DFT results

Crystal	Symmetry	System	Method	Result
Li2CN2	I4/mmm, no. 139	at 6 GPa	rSCAN	average electron effective mass 0.68 m₀
LuCd2	P6/mmm, no. 191	wavelength: 830, thickness: 10	r2SCAN+rVV10	C* 11; solar absorption efficiency of a flat surface 37 %; visible light transmission (VLT) at 10 nm film thickness 42 %; width of the hyperbolic energy window 0.00 eV; 830 nm reflectivity contrast between light polarizations 15 points
SrPt4Sn2	I4/mcm, no. 140	-	PBE	V/N 20.9 Å³ per atom
cotunnite-type BaCl2	-	-	r2SCAN+rVV10	calculated minimum direct band gap 5.46 eV
ZrNI	P21/c	-	r2SCAN+D3	magnetic moment 0.00 μB per atom
Sr3Ru(CN)4	P1, no. 1	-	r2SCAN+rVV10	min. optical phonon freq. 68 cm-1; maximum phonon frequency ω_max at Γ (with NAC) 1960 cm-1; summed width of the hyperbolic frequency windows 369 cm-1; ω_min of the polar optical modes 68 cm-1
LiBeH3	P21, no. 4	-	r2SCAN	crystal density 0.74 g/cc; decomposition energy ΔEd (compound minus competing phases) 26 meV/atom; cohesive energy per atom 2.73 eV per atom
Th6PtAu2	P-62m, no. 189	-	r2SCAN	calculated electronic band gap 0.00 eV